DFT results

Calculations on In₂ZnMgCa₄ (R3̄m) with r²SCAN yield a Ca 3d contribution to N(E_F) in states per eV per Ca atom of 0.36, a Zn 3d contribution to N(E_F) in states per eV per Zn atom of 0.004, an In 5s contribution to N(E_F) in states per eV per In atom of 0.013 and an In 5p contribution to N(E_F) in states per eV per In atom of 0.63.
With r²SCAN, we obtain for Sn₅Ni₂Mg₄ (P2/m) a Ni 3d contribution to N(E_F) in states per eV per Ni atom of 0.37, a Sn 5s contribution to N(E_F) in states per eV per Sn atom of 0.071 and a Sn 5p contribution to N(E_F) in states per eV per Sn atom of 0.38.
With r²SCAN, we obtain for Pt₂RhV (P4/mmm) a V 3d contribution to N(E_F) in states per eV per V atom of 1.41, a Rh 4d contribution to N(E_F) in states per eV per Rh atom of 1.02 and a Pt 5d contribution to N(E_F) in states per eV per Pt atom of 0.64.
Calculations on Co₅FeSc₂B₂ (P4/mbm) with r²SCAN yield a Sc 3d contribution to N(E_F) in states per eV per Sc atom of 0.17, a Fe 3d contribution to N(E_F) in states per eV per Fe atom of 0.058, a Co 3d contribution to N(E_F) in states per eV per Co atom of 0.19 and a B 2p contribution to N(E_F) in states per eV per B atom of 0.092.